Computed values

formula; space group; theory; result
tetragonal CaSr2Ba9; P4/mmm; DFT-r2SCAN; "closest Ba–Ba contact distance 4.31 Å; nearest-neighbour Ba–Ca distance 4.31 Å; nearest-neighbour Ba–Sr distance 4.37 Å"
MnNiRhPt; Pmmm; DFT-r2SCAN; "ρ × λ (worst axis) 12.1 ×10⁻¹⁶ Ω m²; spin polarisation of the current -4 %"